In2O16Rb2Te6 (space group P-1, #2) by r²SCAN+D3 => volume of the unit cell 450.1 Å³, number of formula units Z 1
MnNiO6Sr2 (space group P-3m1, #164) by DFT (r2SCAN) => unit-cell volume (10 atoms) 121.1 Å³
H3O9P5 (space group P-1, #2) by DFT (r2SCAN) => cell volume V (68 atoms) 1107 Å³, volume per atom 16.28 Å³
CsK2RbS2 (space group P4mm, #99) by DFT (r2SCAN) => volume of the unit cell 209.9 Å³, number of atoms in the cell 6
CuLuO2 (space group R-3m, #166) by r²SCAN+rVV10 => cell volume V (hexagonal axes, 12 atoms) 171.8 Å³
AlB2-type B2Sc by optB88-vdW => volume of the unit cell (Z = 1) 30.09 Å³
Nb5W4 (space group I4/mmm, #139) by DFT (r2SCAN) => conventional cell volume (18 atoms) 305.3 Å³, volume per atom 16.96 Å³
rhombohedral FOY by r²SCAN+D4 => unit cell volume (hexagonal axes, Z = 6) 234.5 Å³